Computed values

[rev-vdW-DF2] Ba₂AgCuBi₂ [No. 187] (remark: without LO-TO splitting): highest phonon wavenumber at q = 0 (without LO–TO splitting) = 137 cm^-1
[HSE] Co₂AlPb₂ [No. 164] (remark: without LO-TO splitting): highest phonon wavenumber at q = 0 (without LO–TO splitting) = 347 cm^-1
[GGA-PBEsol] Cs₄RbCuO₂Te [No. 123], +1.12% shear strain between [110] and [001] (remark: without LO-TO splitting): highest phonon wavenumber at q = 0 (without LO–TO splitting) = 608 cm^-1
[r²SCAN] SrHf(PO₄)₂ [No. 147] (remark: has imaginary modes; without LO-TO splitting): highest phonon wavenumber at q = 0 (without LO–TO splitting) = 1214 cm^-1
[r²SCAN] YRh4B4 [P42/nmc] (remark: without LO-TO splitting): highest phonon wavenumber at q = 0 (without LO–TO splitting) = 752 cm^-1
[GGA-PBEsol] RbPbBi [No. 186] (remark: without LO-TO splitting): highest phonon wavenumber at q = 0 (without LO–TO splitting) = 119 cm^-1
[PET-OMat-S (machine-learned potential)] europium digermanide (EuGe₂) [No. 139] (remark: without LO-TO splitting): highest phonon wavenumber at q = 0 (without LO–TO splitting) = 243 cm^-1
[LDA] Fe2PtAgNi4 [P4/mmm] (remark: without LO-TO splitting): highest phonon wavenumber at q = 0 (without LO–TO splitting) = 269 cm^-1